Calculated properties

[DFT-HSE06] Ca2AgAs (Fm-3m) (remark: doubtful: the k-points may have missed a band edge, or a crossing of bands): calculated bandgap energy = 0.33 eV
[optPBE-vdW] MgCoCuZn (Pmmm): calculated bandgap energy = 0.00 eV
[r2SCAN+rVV10] trigonal TiTeSe (P3m1, no. 156): calculated bandgap energy = 0.00 eV
[HSE06@PBE] hexagonal tin carbide (P63mc, no. 186): calculated bandgap energy = 1.66 eV
[DFT (LDA)] cubic Sr2RuAlO6 (Fm-3m, no. 225), (001)-plane biaxial strain: +1% (remark: not the ground state): calculated bandgap energy = 0.00 eV
[DFT-HSE06] Sc2TcO5 (C2/c): calculated bandgap energy = 2.50 eV
[DFT-HSE06] monoclinic SrPbHgO2Cl2 (Cm, no. 8): calculated bandgap energy = 3.99 eV
[DFT-HSE06] orthorhombic MgZnSnO4 (Imma, no. 74): calculated bandgap energy = 3.94 eV
[DFT-HSE06] orthorhombic BaSrZnO3 (Cmcm, no. 63): calculated bandgap energy = 3.81 eV
[DFT-HSE06] monoclinic Zn2InVO6 (C2/c, no. 15): calculated bandgap energy = 4.05 eV
[DFT-HSE06] GdAgSi (P-62m): calculated bandgap energy = 0.00 eV
[GW (G0W0@r2SCAN)] YAgP2S6 (P-31c): calculated bandgap energy = 3.53 eV
[DFT-HSE06] rhombohedral Li2MoCl6 (R-3, no. 148): calculated bandgap energy = 1.30 eV
[HSE06+D3(BJ)] Hf2TeSe3 (Cm): calculated bandgap energy = 0.49 eV
[DFT-r2SCAN] monoclinic Sr3IrO6 (P21/c, no. 14): calculated bandgap energy = 0.78 eV
[DFT-PBEsol] Rb3ReO4 (Imm2), +2.4% uniaxial strain along [001], other dimensions held: calculated bandgap energy = 1.73 eV
[DFT-HSE06] monoclinic K2Na3TlBr6 (C2/m, no. 12): calculated bandgap energy = 4.35 eV
[DFT-PBEsol] hexagonal CaInAsO (P63mc, no. 186): calculated bandgap energy = 0.76 eV
[DFT-r2SCAN] BiMgTiO5 (P21/c): calculated bandgap energy = 0.00 eV
[DFT-HSE06] Li3Mg2TaO6 (C2/m): calculated bandgap energy = 5.97 eV
[DFT-r2SCAN] Mg7Au2Sn (I4/mmm): calculated bandgap energy = 0.00 eV
[r2SCAN+rVV10] trigonal FeBSe3 (P-3m1, no. 164): calculated bandgap energy = 0.00 eV
[DFT-HSE06] orthorhombic Cu3AsS4: calculated bandgap energy = 1.29 eV [observed: band gap 1.28 eV (enargite)]
[DFT-HSE06] orthorhombic Mo2IrAg2Pt3 (Pmm2, no. 25), -2% strain applied along the [001] axis: calculated bandgap energy = 0.00 eV
[DFT-r2SCAN] orthorhombic Hf2RuTiO8 (Cmmm, no. 65), cell parameters taken from Hf2ZrTiO8: calculated bandgap energy = 0.37 eV
[DFT-HSE06] trigonal Cs3AcAs2O6 (P-3m1, no. 164): calculated bandgap energy = 4.55 eV
[DFT-HSE06] monoclinic La4GeAsTe2 (P2/m, no. 10), +1% (010) biaxial strain, out-of-plane dimension fixed: calculated bandgap energy = 0.00 eV
[DFT-HSE06] monoclinic PbCuPuS3 (P21/m, no. 11): calculated bandgap energy = 1.89 eV
[HSE12s] Ti3Ge (Cmcm), (001) surface, 9.1 Å film: calculated bandgap energy = 0.00 eV
[DFT-HSE06] C2Te2F6 (P21/c): calculated bandgap energy = 3.43 eV
[HISS] 1T-vanadium diselenide (P-3m1, no. 164), at p = 0.5 GPa: calculated bandgap energy = 0.00 eV
[r2SCAN+rVV10] Cu2Al2Te3S (C2): calculated bandgap energy = 1.42 eV